Calculated properties

Task: estimate the DFT-r2SCAN result for a chemically disordered alloy of Zr₅Ge₁.₅Sb₁.₅ [P6₃/mcm].
Answer: mixing energy 4.5 meV atom⁻¹, interaction parameter Ω 0.048 eV per shared site, net magnetic spin moment μ_spin 0.00 μB per atom, theoretical density 7.31 g/cm^3 and volume in excess of the Vegard's law prediction 0.2 %

Task: estimate the r²SCAN+U result for a chemically disordered alloy of La₀.₅Y₀.₅CoO₃ [Pnma].
Answer: mixing energy 28.3 meV atom⁻¹, interaction parameter Ω 0.566 eV per shared site, net magnetic spin moment μ_spin 0.00 μB per atom, theoretical density 6.35 g/cm^3 and volume in excess of the Vegard's law prediction 4.3 %

Task: estimate the DFT-r2SCAN result for a chemically disordered alloy of GaAs₀.₇₄₅P₀.₂₅₅ [F4̄3m].
Answer: mixing energy 4.6 meV atom⁻¹, interaction parameter Ω 0.049 eV per shared site, theoretical density 5.02 g/cm^3 and volume in excess of the Vegard's law prediction -0.1 %

Task: estimate the DFT-r2SCAN result for a chemically disordered alloy of V₀.₅Ti₁.₅GeC [P6₃/mmc].
Answer: mixing energy 7.1 meV atom⁻¹, interaction parameter Ω 0.076 eV per shared site, theoretical density 5.88 g/cm^3 and volume in excess of the Vegard's law prediction -0.4 %